DFT results

| Compound | Symmetry | Functional | Number of electrons outside the atoms per formula unit |
|---|---|---|---|
| Ba₆MgCu₂ | Immm | r2SCAN | 0.29 |